Computed values

When CsGdS2 (R-3m) is calculated with HSE06 hybrid DFT (remark: other calculations of this phase find no net moment), the magnetic moment is 7.0 μB/formula unit. We ran r2SCAN meta-GGA on CaZnUO₅ (P2₁/m, no. 11) and found that its net moment per formula unit is 0.00 μB. We ran LDA (VWN) on FeCo₂Pt (Pmm2, no. 25) (remark: another spin order may be lower) and found that its magnetic moment is 6.13 μB per formula unit. We ran PBE+U on Li2MnCoO3 (P212121) (remark: another spin order may be lower) and found that its magnetic moment is 2.00 μB per formula unit. We ran r2SCAN+D4 on Al₂(CN₂)₃ (C2/m, no. 12) and found that its total spin moment per formula unit is 0.00 μB. We ran r2SCAN meta-GGA on Zn16Sn8Si8P31H (P1) and found that its net moment is 0.00 μB/formula unit. We ran r2SCAN+D4 on Hg2TeO3 (Pma2) and found that its magnetic moment is 0.00 μB/formula unit. We ran DFT (PBEsol) on Sc₃Ti₃FeBiSb (P-6, no. 174) (remark: another spin order may be lower) and found that its total spin moment is 2.15 μB/formula unit.